Calculated properties

r2SCAN predicts that vacancy-ordered double perovskite rubidium hexachlorostannate has a unit cell volume of 1048 Å³ and a number of atoms in the cell of 36.